According to r²SCAN, YAu₈Al₂ (110) (space group C2/m) (slab thickness = 4.0 Å) has a density of states N(E) averaged over approximately E_F ± 0.2 eV of 0.311 states/eV per atom. According to OFR2, NbRhAu (space group I4mm) has a density of states N(E) averaged over approximately E_F ± 0.2 eV of 0.620 states/eV per atom and a mean Fermi speed of 3.569 10⁵ m/s. At the WC level, IrRu (space group Pm-3m) shows a density of states N(E) averaged over approximately E_F ± 0.2 eV of 2.025 states/eV per atom, a mean Fermi speed of 3.079 10⁵ m/s, a DOS spin polarization near E_F of 9.10 % and a highest spin magnetic moment among all atomic sites of 0.368 μ_B. According to OFR2, Ir2PtAl3 (space group Cmmm) (remark: doubtful: the average over energy may be far from the value at the Fermi level itself, and can even change the other way) has a density of states N(E) averaged over approximately E_F ± 0.2 eV of 0.193 states/eV per atom.